DFT results

CsCl-type CoBe; DFT-r2SCAN; calculated bandgap energy: 0.0 eV
CoNiAl2 [Fm-3m, No. 225]; AM05; calculated bandgap energy: 0.0 eV
Cs2NaRhCl4 [P4/mmm, No. 123]; HSEsol; calculated bandgap energy: 2.0 eV
KC2O2N5 [P-1, No. 2]; DFT-HSE06; calculated bandgap energy: 3.4 eV